Formula & Space group & System & Functional & Result \\
\hline
Li$_{6}$LaSc & P4/mmm & on the lattice of Mg6LaSc & DFT (r2SCAN) & average nearest-neighbor distance 3.115 Å; first-shell ⟨d⟩ at the Li site 3.357 Å \\
cubic Na(100)/monoclinic MoO$_{2}$(010), fit 2 & - & - & r2SCAN+rVV10 & work of separation (WoS) 1.36 J/m²; shortest interatomic distance across the interface 2.22 Å; junction contact potential -3.48 eV \\
BaSr$_{2}$PtO$_{6}$ & P2$_{1}$/c & - & DFT (r2SCAN) & bulk modulus K 94 GPa \\
ordered In$_{0.5}$Al$_{0.5}$P$_{0.5}$Sb$_{0.5}$ & Pmc2$_{1}$ & - & DFT (r2SCAN) & heat of formation -0.33 eV atom⁻¹ \\